r2SCAN+rVV10 run on RaSrSiS₄ (P2₁/m, No. 11) finished: volume of the conventional unit cell (Z = 2) = 365.8 Å³, volume per atom = 26.13 Å³
DFT-PBEsol run on GdFe₂ (F4̄3m, No. 216) finished: volume of the conventional unit cell = 361.8 Å³, number of formula units Z = 8
DFT-PBEsol run on InScN2 (Pna21) finished: volume of the conventional unit cell = 236.6 Å³, number of atoms in the cell = 16
DFT-r2SCAN run on BaNiC (Pnma, No. 62) finished: volume of the conventional unit cell = 264.2 Å³, number of atoms in the cell = 12
r2SCAN+D4 run on K₃TeO₃F₃ (R3, No. 146) finished: volume of the conventional unit cell (hexagonal axes, Z = 3) = 507.4 Å³
r2SCAN+D3(BJ) run on FrAgF₅ (C2/m, No. 12) finished: volume of the conventional unit cell (Z = 2) = 255.0 Å³
rigid-ion Morse (force field) run on ordered Sn₀.₅Si₀.₅O₂ (P4̄2₁m, No. 113) finished: volume of the conventional unit cell (12 atoms) = 121.0 Å³, volume per atom = 10.08 Å³
DFT-PBE run on Li2IrO3 (C2/m) finished: volume of the conventional unit cell (Z = 4) = 321.5 Å³, volume per atom = 13.40 Å³
PET-OMat-S (machine-learned potential) run on GaAlSb₂ (P3m1, No. 156) finished: volume of the conventional unit cell = 120.6 Å³, number of formula units Z = 1, volume per atom = 30.15 Å³
r2SCAN+rVV10 run on CdThI₆ (P3̄1m, No. 162) finished: volume of the conventional unit cell (Z = 1) = 342.2 Å³, volume per atom = 42.78 Å³
r2SCAN+U run on Mn₂VO₆ (P2₁, No. 4) finished: volume of the conventional unit cell (Z = 2) = 170.8 Å³, volume per atom = 9.490 Å³
SCAN run on Li2PbO2 (C2/c) finished: volume of the conventional unit cell (20 atoms) = 283.6 Å³
r2SCAN+rVV10 run on orthorhombic perovskite BaHfS₃ finished: volume of the conventional unit cell (Z = 4) = 487.0 Å³
DFT (LDA) run on CaZnGe (P63/mmc) finished: volume of the conventional unit cell (6 atoms) = 120.9 Å³, volume per atom = 20.15 Å³
DFT-r2SCAN run on Mg9Sc2O9N2 (I4/mmm) finished: volume of the conventional unit cell = 431.6 Å³, number of formula units Z = 2
AM05 run on MgLa₂SiO₆ (P4/mmm, No. 123) finished: volume of the conventional unit cell (10 atoms) = 110.1 Å³